Calculated properties

TaNbCN (P-6m2, No. 187) was studied in PBEsol, where its min. optical phonon freq. at Γ (imag. as negative) equals 87.78 1/cm, its phonon-limited basal-plane resistivity at room temperature equals 20.09 μΩ-cm, its e-ph resistivity at room temperature (I ∥ c) equals 60.72 μΩ-cm, its λ equals 0.451 and its electron mean free path at room temperature equals 4.789 nm.

Within PET-OMat-S+D3(BJ) (machine-learned potential), NOF (nitrosyl fluoride) (P2$_1$2$_1$2$_1$, No. 19) is found to have a min. optical phonon freq. at Γ (imag. as negative) of 43.19 1/cm.

Within PBEsol, TiGeO$_4$ (Cmmm, No. 65) is found to have a min. optical phonon freq. at Γ (imag. as negative) of 118.7 1/cm, an isotropic average of the lattice thermal conductivity tensor at room temperature of 19.45 W/m-K and an isotopically pure lattice thermal conductivity κ$_{pure}$ at room temperature, averaged over x, y and z of 19.78 W/m-K.

MoPd$_4$ (R-3m, No. 166) (biaxial ε$_∥$ = +1.5%, (0001) plane) was studied in SevenNet-0 (machine-learned potential), where its min. optical phonon freq. at Γ (imag. as negative) equals 53.15 1/cm.